Computed values

formula & symmetry & functional & remark & result \\
\hline
titanium aluminide & P4/nmm, tetragonal & rSCAN & - & cell volume V 65.16 Å³; number of atoms in the cell 4 \\
MoTi2Al3 & Pm, monoclinic & PET-MAD-S 1.6 (machine-learned potential) & doubtful: it relaxed to a cell whose proportions differ from the given one's by over 8% & volume of the unit cell (6 atoms) 94.48 Å³ \\